Task: estimate the r²SCAN result for La6Rh2O (P21/c).
Answer: hull distance 33 meV/atom, cohesive energy per atom 5.22 eV per atom, DOS(E$_F$) 0.81 per eV per atom, bare Sommerfeld coefficient 17.10 mJ/(mol K²) and density 7.00 g cm⁻³

Q: What does r²SCAN give for BaMg$_4$Ag$_4$ (I4/m)?
A: The hull distance is 80 meV/atom, the cohesive energy per atom is 2.40 eV per atom, the DOS(E$_F$) is 0.43 per eV per atom, the bare Sommerfeld coefficient is 9.27 mJ/(mol K²) and the density is 4.91 g cm⁻³.

Task: estimate the r²SCAN result for Ba$_3$Zn$_2$Si$_4$ (C2/m).
Answer: hull distance 0.0 meV/atom, cohesive energy per atom 3.58 eV per atom, DOS(E$_F$) 0.24 per eV per atom, bare Sommerfeld coefficient 5.04 mJ/(mol K²) and density 4.61 g cm⁻³

Q: What does r2SCAN+rVV10 give for a-Sb$_{43}$Te$_{57}$ (remark: a learned potential made the glass)?
A: The vibrational entropy at 300 K is 6.10 k_B per atom and the zero-point energy is 16.7 meV/atom.

Q: What does r²SCAN give for ZrRh$_2$Pt$_8$ (C2/m)?
A: The hull distance is 42 meV/atom, the cohesive energy per atom is 6.04 eV per atom, the DOS(E$_F$) is 1.03 per eV per atom, the bare Sommerfeld coefficient is 26.7 mJ/(mol K²), the density is 18.16 g cm⁻³ and the heat of formation with spin-orbit effects included is -0.388 eV per atom.

Task: estimate the r²SCAN result for SrRu$_2$Al$_{10}$ (Cmcm).
Answer: hull distance 1 meV/atom, cohesive energy per atom 4.34 eV per atom, DOS(E$_F$) 0.33 per eV per atom, bare Sommerfeld coefficient 10.3 mJ/(mol K²) and density 4.31 g cm⁻³

Task: estimate the r²SCAN result for BaIrIn$_3$ (I4mm).
Answer: hull distance 55 meV/atom, cohesive energy per atom 3.71 eV per atom, DOS(E$_F$) 0.63 per eV per atom, bare Sommerfeld coefficient 7.40 mJ/(mol K²), density 8.33 g cm⁻³ and heat of formation with spin-orbit effects included -0.436 eV per atom

Q: What does r2SCAN+rVV10 give for Ca$_2$S (R$\bar{3}$m)?
A: The hull distance is 61 meV/atom, the cohesive energy per atom is 4.10 eV per atom, the DOS(E$_F$) is 0.37 per eV per atom, the bare Sommerfeld coefficient is 2.58 mJ/(mol K²) and the density is 2.10 g cm⁻³.